{"formula": "Cs2MoO2Cl4", "sg": "Imm2", "xc": "GGA-PBE", "unit cell volume (Z = 2) [Å³]": 557.3}
{"formula": "Zr8Rh4PdCu3Sn8", "sg": "P-4", "xc": "r2SCAN meta-GGA", "unit cell volume (Z = 1) [Å³]": 497.3}
{"formula": "CdAlAsSe", "sg": "R3m", "xc": "PET-OMAD-S (machine-learned potential)", "unit cell volume (hexagonal axes) [Å³]": 301.4, "number of atoms in the cell": 12, "volume per atom [Å³]": 25.12}
{"formula": "scandium aluminate", "sg": "C2/c, No. 15", "xc": "GGA-PBE", "conventional cell volume [Å³]": 194.0, "number of atoms in the cell": 20}
{"formula": "defect chalcopyrite CdGa2Se4", "sg": "I-4", "xc": "GGA-PBE", "unit cell volume [Å³]": 378.0, "number of formula units Z": 2}
{"formula": "hafnium diselenide", "sg": "Pa-3, No. 205", "xc": "rev-vdW-DF2", "unit cell volume [Å³]": 283.4, "number of formula units Z": 4}
{"formula": "La2Sc2Sb3Te", "sg": "R-3m", "xc": "r2SCAN meta-GGA", "unit cell volume (hexagonal axes, Z = 3) [Å³]": 718.8, "volume per atom [Å³]": 29.95}
{"formula": "Zn2Mn2S3Te", "sg": "Pm", "xc": "r2SCAN meta-GGA", "cell volume V [Å³]": 173.5, "number of formula units Z": 1}